Simulation summary

According to hybrid DFT (HSE06), B20 RuSi has a unit cell volume of 102.7 Å³ and a number of atoms in the cell of 8.

According to DFT (LDA), MgO2 in Pa-3 has a volume of the unit cell of 109.0 Å³ and a number of formula units Z of 4.